Computed values

Q: What does r2SCAN+rVV10 give for Br1 Ca2 Cl1 F2 (space group P4mm) (calculated at 600 K)?
A: The cubic anharmonic force as a percentage of the harmonic force at classical thermal displacements is 24, the 4ph percentage of the scattering rate of heat-carrying modes is 15 and the percentage of lattice thermal conductivity from wave-like tunnelling is 17.